the study of adsorption in HSE06+D4 (starting from r2SCAN's structures) run on Y2AuGe in Amm2, (010) surface finished: O* adsorption energy ΔE_ads (hybrid DFT, HSE06+D4) = -3.191 eV